First-principles data

r²SCAN run on orthorhombic VSiCSn (space group Pmm2) finished: volume of the conventional unit cell (Z = 2) = 145.0 Å³
HSE run on monoclinic CaO2 (calcium oxide) (space group C2/c) finished: volume of the conventional unit cell (12 atoms) = 148.7 Å³
LDA run on tetragonal RbMnAs (rubidium manganese arsenide) (space group P4/nmm) (remark: doubtful: this method may have relaxed the cell to another structure than the given one) finished: volume of the conventional unit cell (Z = 2) = 167.7 Å³
r²SCAN run on trigonal Mo3ON (space group P-3m1) finished: volume of the conventional unit cell (Z = 2) = 124.0 Å³, volume per atom = 12.40 Å³